Simulation summary

According to r2SCAN+rVV10, trigonal NiGa2S4 (nickel gallium sulfide) (P-3m1, #164) has a vibrational entropy (50 K) of 14.7 J/(mol K), a vibrational entropy (100 K) of 52.5 J/(mol K), a vibrational entropy (200 K) of 128.8 J/(mol K), a vibrational entropy (298 K) of 187.6 J/(mol K), a vibrational entropy (600 K) of 301.7 J/(mol K) and a vibrational entropy (1000 K) of 389.2 J/(mol K).